Simulation summary

According to r2SCAN, NaVO$_3$ (space group Cc) has an electronic permittivity of 5.12, a lowest optical vibration at Γ of 95 cm⁻¹ and a highest vibration at Γ, with the longitudinal shift of 965 cm⁻¹.

At the r2SCAN level, wollastonite (CaSiO$_3$) (space group P$\bar{1}$) shows an electronic permittivity of 2.71, an ionic permittivity of 4.30, a refractive index of 1.65, a birefringence of 0.015, a reflectance below the gap of 0.059 and an electronic polarisability of 5.73 Å³ per formula unit. Experimentally, it has a refractive index of 1.632 (wollastonite, at 589 nm, single listed value) and a size of the birefringence of 0.014 (wollastonite, triclinic, at 589 nm, natural mineral).

According to r2SCAN, K2NiF4-type K$_2$MgF$_4$ has an electronic permittivity of 1.96, an ionic permittivity of 3.96, a refractive index of 1.40, a birefringence of 0.003, a reflectance below the gap of 0.028 and an electronic polarisability of 5.97 Å³ per formula unit. Measurements on it find a refractive index of 1.379 (at 589 nm, middle principal value).

At the r2SCAN level, Ca3Al2Si3O12 (space group Ia-3d) shows an electronic permittivity of 3.05, a lowest optical vibration of 153 cm⁻¹, a highest vibration at Γ, with the longitudinal shift of 1008 cm⁻¹ and a polar coupling factor 1/ε∞ − 1/ε0 of 0.2119.

At the HSE06 level, NaGaCl$_4$ (space group P2$_1$2$_1$2$_1$) shows an electronic permittivity of 2.65, a refractive index of 1.63, a birefringence of 0.011, a reflectance below the gap of 0.057 and an electronic polarisability of 12.6 Å³ per formula unit.

At the HSE06 level, CaThNb2O8 (space group C2) shows an electronic permittivity of 4.18, a lowest optical vibration at Γ of 114 cm⁻¹ and a highest vibration at Γ, with the longitudinal shift of 854 cm⁻¹.

At the HSE06, on the structure from r²SCAN+U level, NaBiFeTaO$_6$ (space group R3) shows an electronic permittivity of 5.27.

At the r2SCAN level, Ba3Ge6O12N2 (space group P-3) shows an electronic permittivity of 3.31, an ionic permittivity of 8.54, a refractive index of 1.82, a birefringence of 0.010, a reflectance below the gap of 0.085 and an electronic polarisability of 36.2 Å³ per formula unit.

According to r2SCAN, wurtzite MgTe (space group P63mc) has an electronic permittivity of 4.96.

According to HSE06, Ti7Sn3O20 (space group Cmmm) has an electronic permittivity of 5.29, a refractive index of 2.30, a birefringence of 0.164, a reflectance below the gap of 0.155 and an electronic polarisability of 46.0 Å³ per formula unit.

At the HSE06 level, BaZn(BO$_3$)F (space group P$\bar{6}$) shows an electronic permittivity of 2.79, a refractive index of 1.67, a birefringence of 0.045, a reflectance below the gap of 0.063 and an electronic polarisability of 8.50 Å³ per formula unit.

According to r2SCAN, BaAsF$_5$ (space group P$\bar{1}$) has an electronic permittivity of 2.47, an ionic permittivity of 8.42, a refractive index of 1.57, a birefringence of 0.082, a reflectance below the gap of 0.049 and an electronic polarisability of 8.74 Å³ per formula unit.

According to r2SCAN, CaMg$_5$Ta$_2$O$_2$N$_6$ (space group Pc) has an electronic permittivity of 6.74, a lowest optical vibration at Γ of 87 cm⁻¹, a highest vibration at Γ, with the longitudinal shift of 796 cm⁻¹ and a mean frequency of the polar vibrations of 275 cm⁻¹.

At the HSE06 level, K$_2$CdPb (space group Cmcm) shows an electronic permittivity of 13.0, a refractive index of 3.60, a birefringence of 0.604, a reflectance below the gap of 0.320 and an electronic polarisability of 29.6 Å³ per formula unit.

At the HSE06 level, full-Heusler Fe$_2$TaAl (space group Fm$\bar{3}$m) shows an electronic permittivity of 19.5, a refractive index of 4.41, a birefringence of 0.000, a reflectance below the gap of 0.398 and an electronic polarisability of 10.4 Å³ per formula unit.

At the HSE06 level, Ca2(SO3)2·H2O (space group Pbcn) shows an electronic permittivity of 2.59, a refractive index of 1.61, a birefringence of 0.034, a reflectance below the gap of 0.054 and an electronic polarisability of 13.9 Å³ per formula unit.